Calculated properties

Formula & Space group & Theory & ΔE$_{f}$ [eV per atom] \\
\hline
ScHfAl & I4mm & DFT (r2SCAN) & -0.29 \\
In3TeI7 & P3m1 & r2SCAN+rVV10 & -0.57 \\
Mn$_{3}$SiSe$_{5}$ & P222$_{1}$ & r2SCAN+rVV10 & -0.77 \\
W$_{8}$CuAl$_{5}$ & P4/mmm & DFT (r2SCAN) & -0.01 \\